DFT results

| crystal | symmetry | method | average distance from P to its 4 nearest neighbors [Å] |
|---|---|---|---|
| monoclinic ordered Ga1.5Al0.5NP | Cm, monoclinic | DFT (PBEsol) | 2.288 |